DFT results

CaAuGa$_{3}$ (Cmcm); r2SCAN; free-carrier plasma frequency 5.66 eV; root-mean-square Fermi velocity 8.95 ×10⁵ m/s; resistivity–mean free path product (ρλ) 14.3 ×10⁻¹⁶ Ω m²; smallest principal plasma frequency 5.39 eV; maximum plasma frequency 5.88 eV; ρ$_{0λ}$ along the best axis 13.2 ×10⁻¹⁶ Ω m²
C$_{15}$H$_{13}$MnN$_{2}$O$_{4}$ (P-1); r2SCAN+rVV10; calculated lowest direct bandgap 2.27 eV
ZrGeTe$_{3}$Se (Cmc2$_{1}$); r2SCAN+rVV10; electric field gradient V$_{zz}$ at Zr -3.72 ×10²¹ V/m²; EFG asymmetry parameter η at the Zr site 0.27; absolute value of eQV_zz/h at the zirconium nucleus 15.8 MHz; max. NQR freq. (Zr) 4.68 MHz; electric field gradient V$_{zz}$ at Ge -11.4 ×10²¹ V/m²; EFG asymmetry parameter η at the Ge site 0.17
Th$_{5}$Pb$_{3}$ (P6$_{3}$/mcm); r2SCAN; calculated E$_{gap}$ with SO coupling 0.00 eV